Simulation summary

Formula  Symmetry  Case  Functional  Result
SbBr4(511) surface  Fd-3m, no. 227  -  r2SCAN+rVV10  work function 5.93 eV
TaInS2  P-6m2, no. 187  neutral vacant In site, In-rich limit  r2SCAN+rVV10  E_form 0.75 eV
NbPa3K4O12  Im-3m, no. 229  -  r2SCAN  nearest-neighbour Nb–O distance 2.03 Å; nearest-neighbour Pa–O distance 2.13 Å; nearest-neighbour K–O distance 3.02 Å
InRhNbLi  F-43m, no. 216  -  RPA@r2SCAN  formation energy from the elements -0.42 eV/atom